r²SCAN run on Ag₂CdZn₃Ga₂S₈ (space group P1) (remark: signs depend on the cell's orientation) finished: nonlinear optical coefficient d11 = 15.3 pm/V, nonlinear optical coefficient d12 = -5.56 pm/V, nonlinear optical coefficient d13 = -5.24 pm/V, nonlinear optical coefficient d32 = 2.70 pm/V, nonlinear optical coefficient d31 = -1.97 pm/V, nonlinear optical coefficient d22 = -1.77 pm/V
r2SCAN+rVV10 run on Cs₂NpBr₂Cl₄ (space group I4/mmm) finished: magnitude of the Np spin magnetic moment with spin-orbit coupling = 2.73 μB, total ms (with SOC) = 2.88 μB per formula unit
r²SCAN run on PrGdZn₂As₂O₂ (space group P4mm) finished: minimum Gd–O interatomic distance = 2.28 Å, minimum Pr–O interatomic distance = 2.37 Å, minimum Zn–As interatomic distance = 2.54 Å
r2SCAN+rVV10 run on Si-Ca-O-N glass (cation ratio Si:Ca = 81:19, N/(N+O) = 0.57) (remark: a learned potential made the glass) finished: volumetric mass density = 2.830 g/cm³, modulus of elasticity in tension = 140.944 GPa, average coordination number of the cations = 4.401, average bond length = 1.907 Å, formation energy per atom = -1.927 eV atom⁻¹
r²SCAN run on Cu₂Ga₂Te₃S (space group C2) finished: refractive index n for polarisation along θ = 20° from z, φ = 0° from x = 3.244, refractive index for light polarized along the b axis = 3.251, refractive index n for polarisation along θ = 70° from z, φ = 180° from x = 3.308
r²SCAN run on alpha-Cr, substitutional Sb, 1 out of 32 finished: energy of substitution = 1.20 eV
PBEsol run on FePtP (space group P4/nmm) finished: lowest optical-branch frequency at the BZ center (negative for an imaginary mode) = 45.93 cm^-1
r2SCAN with spin–orbit coupling run on BaP4Te2 (space group Pnma), holes (remark: The undoped crystal's own electrons and holes change the coefficient by 10 μV/K or more up to 10¹⁸ per cm³ at 900 K, and the second set's often at heavier doping and lower temperature too. Those values hang on the gap, and on giving electrons and holes the same relaxation time. r2SCAN usually makes a gap too narrow. HSE06 gives these bands a gap of 1.64 eV) finished: thermopower at 900 K for a doping level of 1e+18 cm⁻³ = 675 uV/K, thermopower at 900 K for a doping level of 1e+19 cm⁻³ = 495 uV/K, thermopower at 900 K for a doping level of 1e+20 cm⁻³ = 298 uV/K, thermopower at 900 K for a doping level of 1e+21 cm⁻³ = 105 uV/K
HSE06 run on (110)-oriented CaCu₃Ti₄O₁₂ surface (space group Im-3), outermost layer 2 O, subsurface O, from the bulk band edges finished: surface IP = 7.46 eV
r²SCAN run on InGa₂Sn (space group Pmmn) finished: intraband plasma frequency = 8.65 eV, vF,rms = 12.4 ×10⁵ m/s, ρλ = 8.63 ×10⁻¹⁶ Ω m², plasma frequency along the direction where it is lowest = 7.66 eV, max. plasma freq. = 9.82 eV, product of bulk resistivity and mean free path (ρ0λ) along the optimal axis = 6.77 ×10⁻¹⁶ Ω m²
r²SCAN run on MoPtSi (space group Pnma) finished: ⟨q_Bader⟩(Mo) = 0.69 e, ⟨q_Bader⟩(Pt) = -1.47 e, ⟨q_Bader⟩(Si) = 0.78 e
r2SCAN+rVV10 shifted to the HSE06 gap run on Sc₂In₃PuTe₆ (space group C2/m) finished: refractive index along the b axis at 589 nm = 3.94, n (λ = 589 nm, E at 40° to c) = 4.12, refractive index at 589 nm for light polarized at 22° to a = 4.36
SevenNet-0 (machine-learned potential) run on VCu₂Pd (space group I4/mmm) finished: GH = 36.21 GPa, Young's modulus (Voigt–Reuss–Hill average) = 99.81 GPa, maximum zone-centre phonon frequency ω_max of the modelled cell = 270.8 cm^-1, energy relative to the composition-weighted average of VCu₃ and VPd₃ in their P4/mmm forms = -52.22 meV/atom, ν_VRH = 0.378, longitudinal sound speed in the polycrystalline material = 4.502 km s⁻¹
r²SCAN run on V₂InC (space group P6₃/mmc) finished: product of resistivity and electron mean free path along the least favourable axis = 18.1 ×10⁻¹⁶ Ω m²
B3LYP run on Ga2Ti8GeO21 (space group Imm2) finished: electronic dielectric constant = 3.79, min. optical phonon freq. (Γ point) = 45 cm^-1, frequency of the highest optical mode at the Γ point (LO–TO splitting included) = 895 cm^-1
r2SCAN with HSE06 band edges run on Eu on top of AlGaSb₂(110) (remark: this method failed a lab check: a barrier's change between two contacts on one III–V crystal; this method failed a lab check: a barrier's change between two nitrides or other such compounds on Si or Ge) finished: Schottky barrier to the conduction band = 0.26 eV, Schottky barrier to the valence band = 0.59 eV